DFT results

formula & space group & case & functional & theoretical QP gap at the G0W0 level [eV] \\
\hline
Na6Nb5SbF36 & P1 & - & G0W0@r²SCAN & 10.23 \\
InNbMoO7 & Pca21 & - & G0W0@r²SCAN & 4.09 \\
Ca$_{3}$As$_{2}$S$_{6}$ & P$\bar{1}$, no. 2 & against: CdTe & G0W0@r²SCAN & 3.20 \\